crystal & symmetry & functional & result \\
\hline
Te$_3$O$_7$ & P$\bar{1}$ & r2SCAN+rVV10 & theoretical density 5.49 g/cm³; energy above the lowest-energy combination of other phases 143 meV atom⁻¹; cohesive energy (E$_{coh}$) 3.69 eV/atom \\
K$_3$AsI & P6$_3$/mmc & r2SCAN+rVV10 & theoretical density 2.61 g/cm³; energy above the lowest-energy combination of other phases 225 meV atom⁻¹; cohesive energy (E$_{coh}$) 2.22 eV/atom; D(E$_F$) 0.31 per eV per atom \\